Simulation summary

* TiTaC2 in P4/mmm: PBEsol unit cell volume 41.93 Å³, number of atoms in the cell 4, volume per atom 10.48 Å³
* hexagonal Ca6PtAs2 in P-62m: r²SCAN+rVV10 unit cell volume 236.7 Å³, number of formula units Z 1
* orthorhombic Y2Rh2PbSi in Imma: HSE06 unit cell volume 503.3 Å³, number of formula units Z 4
* monoclinic Al2SiO5 in C2/c: SevenNet-l3i5 (machine-learned potential) unit cell volume 277.9 Å³, number of formula units Z 4, volume per atom 8.684 Å³
* monoclinic GeSi3C3Sn in Pm: r2SCAN unit cell volume 224.3 Å³, number of atoms in the cell 16, volume per atom 14.02 Å³
* cubic Lu6Al2O in Fm-3m: r2SCAN unit cell volume (Z = 4) 796.2 Å³
* tetragonal TaCo4Ge5 in P4/mmm: r²SCAN+rVV10 unit cell volume 129.1 Å³, number of atoms in the cell 10, volume per atom 12.91 Å³
* tetragonal CoNiAl2 in P4/mmm: PBE unit cell volume (4 atoms) 47.80 Å³
* triclinic Cr3As2O8 in P-1: MACE-MPA-0 (machine-learned potential) (remark: not the ground state) unit cell volume 178.9 Å³, number of formula units Z 1
* Y3H3I2ClBr3 in Cm: r²SCAN+D3(BJ) unit cell volume (Z = 2) 567.5 Å³
* La2ZnRhSe6 in P21/c: r²SCAN+rVV10 unit cell volume 1824 Å³, number of atoms in the cell 80, volume per atom 22.80 Å³
* tetragonal Ag2HgZrTe4 in I-42m: r2SCAN unit cell volume 544.2 Å³, number of formula units Z 2, volume per atom 34.01 Å³